According to SCAN+rVV10, CoIr3Sb4Te4 (R3) (-2.4% biaxial strain in the (0001) plane) has a strain energy of 22.22 meV per atom and an average in-plane stress (tensile positive) of -7.333 GPa.
According to r²SCAN, AuIrTa6 (Pm-3) has an enthalpy of formation of -0.30 eV atom⁻¹.
According to HSE, Cl6InKNa2 (R3) has a calculated VBM–CBM gap of 5.25 eV.
At the r²SCAN+rVV10 level, C3H5N5O (P2_1/c) shows a rigidity modulus of 10.7 GPa, an elastic modulus (E) of 27.9 GPa, a Poisson's ratio (μ) of 0.30, a density of 1.68 g cm⁻³, a hydrostatic bulk modulus of 18.8 GPa and a universal anisotropy of 5.7.
According to r²SCAN+rVV10, CsNbSe3 (Cmc2_1) has a hull distance of 0.0 meV per atom, a cohesion energy of 4.30 eV atom⁻¹ and a density of 5.09 g cm⁻³.
According to r²SCAN+rVV10, C14H6CrO6S (P-1) has a hull distance of 350 meV per atom, a cohesion energy of 5.54 eV atom⁻¹ and a density of 1.76 g cm⁻³.
According to r²SCAN, AgAuPd (C2) has a σ_abs/V for a small spherical nanoparticle in water at λ = 400–700 nm of 21 μm²/μm³ and a σ_abs/V for a small spherical nanoparticle in water at λ = 700–1350 nm of 5.8 μm²/μm³.
At the r²SCAN with spin–orbit coupling level, GaLi3O4Rb2 (Ibam) shows a spin splitting ΔE_VB of 0.00 meV, an α (VB spin splitting) of 0.00 eV Å, a conduction band spin-splitting energy of 0.00 meV and a linear spin-splitting coefficient of the conduction band of 0.00 eV Å.
At the r²SCAN level, a Hf6InSb(221) slab (Pm-3) shows an E_surf of 1.65 J m⁻².
At the HSE level, Cl5FeLiNa (C2/c) shows a calculated lowest direct bandgap of 2.84 eV.
According to r²SCAN+rVV10 with HSE06 band edges, a vertical Mg(OH)2/BiClTe heterostructure of monolayers has a conduction band lineup (Mg(OH)2 measured from BiClTe) of 3.44 eV.
According to GGA-PBEsol, RhAgF6 (R-3) has a density of states within about 0.4 eV of the Fermi energy of 0.660 states/eV per atom, a spin polarization near E_F of -46.97 % and a maximum site-projected spin moment of 0.806 μ_B.
According to r²SCAN+U+rVV10, a Fe3O24P6SbSr2(10-14) slab (R3) has an E_surf of 0.95 J m⁻².
According to HSE, Cu2P2PbSr (P-3m1) (on the lattice of SrPbCu2As2) has a frequency of the lowest Γ-point optical mode (negative values denote imaginary frequencies) of 38.76 cm^-1.
According to r²SCAN with HSE06 band edges, F on O's site in Ba3Te2O9 (P63/mmc) (site 12k at 0.16 0.33 0.09) has a zero-phonon line for hole capture in charge state -1 of 2.44 eV, an E_rel (h⁺ capture at q = -1) of 1.26 eV, a mean phonon energy of the q → q + 1 hole-capture transition with q = -1 of 38 meV, a lower-bound Huang-Rhys factor for capture of a hole by the defect with charge -1 of 32.9, a classical nonradiative hole-trapping barrier (defect charge -1 before capture) of 0.27 eV and a PL peak position for radiative hole capture by the -1 charge state of 1.18 eV.
According to PBEsol with spin–orbit coupling, C15 Au2Bi has a ħω_ph at 50% of cumulative ρ(77 K) of 5.2 meV.
At the GGA-PBEsol level, C5HfTa2TiV (Pm) (+0.8% biaxial strain in the (001) plane) shows an average volume per atom of 10.7 A^3/atom.
According to HSE06+D3, CdI2-type silicon disulfide (P-3m1) has a calculated VBM–CBM gap of 2.23 eV.
According to r²SCAN+rVV10, GeSc4Te4 (C2/m) has an average on-site force constant of Sc of 100 N/m, an average on-site force constant of Ge of 125 N/m and an average on-site force constant of Te of 96 N/m.
At the r²SCAN with HSE06 band edges level, substitutional N on the O site in Bi2DyIO4 (P4/mmm) shows a zero-phonon line (ZPL) for electron capture at q = 0 of 1.25 eV, a Franck-Condon shift d_FC for capture of an electron by a center of charge 0 of 0.86 eV, a mean phonon energy of the q → q − 1 electron-capture transition with q = 0 of 38 meV, a lower bound on the Huang–Rhys factor S for electron capture in charge state 0 of 22.8 and a classical barrier for electron capture by multiphonon emission at a center of charge 0 of 0.04 eV.
At the r²SCAN level, RhSb2Y (P4/nmm) shows a Sb 5p orbital occupancy per atom of 3.4 and an occupied Sb 5p band centre relative to E_F of -3.53 eV.
According to r²SCAN with spin–orbit coupling, Fe3Ir (R-3m) has an anisotropy constant K of -14.6 MJ/m³, a MCA energy of -1.6 meV per magnetic atom and a net spin magnetization of 2.15 T.
According to r²SCAN, La2O12Ra4RuSb (R-3m) has a magnitude of the Ru spin magnetic moment with spin-orbit coupling of 1.61 μ_B.
At the r²SCAN level, RhPd5Al6 (Cmmm) shows a λ_dip (reflectance) of 460 nm and a reflectance at the dip minimum of 22 %.